With DFT (r2SCAN), we obtain for magnesium iodate (space group P21) a vibrational free energy (50 K) of 66 meV/atom, a vibrational free energy (100 K) of 64 meV/atom, a vibrational free energy (200 K) of 53 meV/atom, a vibrational free energy (298 K) of 34 meV/atom, a vibrational free energy (600 K) of -61 meV/atom and a vibrational free energy (1000 K) of -241 meV/atom.
Calculations on Cu2FeSnS4 (space group P-42m) with DFT (r2SCAN) yield a sizes of spin moments (with spin-orbit coupling, Fe) of 3.21 μB.
Calculations on TaVFe4 (space group F-43m) with DFT (r2SCAN) yield an absorption of a small sphere in water (400 to 700 nm) of 12 μm²/μm³ and an absorption of a small sphere in water (700 to 1350 nm) of 3.4 μm²/μm³.
Calculations on a Li-for-Cd substitution (Li_Cd) in ordered Cd0.5Zn0.5Te (space group R3m) with r²SCAN+rVV10 with HSE06 band edges yield a transition level above valence band (0/-1) of 0.06 eV and a transition level below conduction band (0/-1) of 1.62 eV.
Calculations on a LaTaO4 (001)/LaGaO3 (001) stack, lattice match 4 with r²SCAN+rVV10 with HSE06 band edges yield a valence offset (film less substrate) of 0.242 eV and a conduction offset (film less substrate) of -0.264 eV.
With r²SCAN+U, we obtain for V2OF5 (space group P1) (300 K) a lattice thermal conductivity of 6.6 W/(m K), an isotopically pure lattice thermal conductivity of 6.6 W/(m K), a lattice thermal conductivity in 100 nm grains of 5.3 W/(m K), a lattice thermal diffusivity of 2.5 mm²/s, an isochoric heat capacity of 2.66 MJ/(m³ K) and a heat capacity weighted anharmonic linewidth percent of frequency of 2.2.
With DFT (r2SCAN), we obtain for antiperovskite Cr3GaN (NSP calculation) an energy of formation of -0.1 eV/atom.
With DFT (r2SCAN), we obtain for Sr7Pt3 (space group Pnma) an elastic constant (C11) of 56.2 GPa, an elastic constant (C12) of 19.8 GPa, an elastic constant (C13) of 24.5 GPa, an elastic constant (C22) of 42.2 GPa, an elastic constant (C23) of 17.8 GPa and an elastic constant (C33) of 49.2 GPa.
With DFT-LDA, we obtain for neutral Ca on the Au site (Ca_Au) in Ca3Mg2Au3 (space group P-31m) (48-atom cell, μi = μi(pure element)) (remark: doubtful: it includes the strain energy of another functional's geometry) a defect formation energy of 1.8 eV.
With PET-MAD-S 1.6 (machine-learned potential), we obtain for NbWV2Ge2 (space group P4mm) an energy of formation of -0.3 eV/atom.
With HSE06+BSE, we obtain for barium aluminum tantalate (space group Fm-3m) (external pressure of 8 GPa) a binding energy of the lowest direct exciton of 0.728 eV and a refractive index at 589 nm with excitons of 2.206.
With DFT-LDA, we obtain for CaIn3Pd4 (space group Im-3m) a bulk modulus of 126 GPa.
With r²SCAN with HSE06 band edges, we obtain for the TaGe2/H-terminated diamond (001) contact (remark: this method failed its lab check) an electron barrier of 4.95 eV and a hole barrier of 0.35 eV.
With DFT (r2SCAN), we obtain for Pt5Si3 (space group C2/m) a root-mean-square Fermi velocity of 6.36 10⁵ m/s, a plasma frequency along a of 3.89 eV, a plasma frequency along b of 3.78 eV and a plasma frequency along c of 4.05 eV.
Calculations on Cs4CuGe2O7 (space group P-1) with r²SCAN+U yield a quadrupole coupling size (Ge) of 49.0 MHz and a highest NQR line (Ge) of 7.93 MHz.
With DFT (r2SCAN), we obtain for lutetium titanate (space group C2/m) a highest phonon frequency of 945 cm-1, a highest longitudinal phonon frequency at gamma of 945 cm-1, a mean phonon frequency of 362 cm-1, a Debye temperature of the mean phonon frequency of 694 K, a widest phonon gap of 24 cm-1 and a zero point energy of 67.3 meV/atom.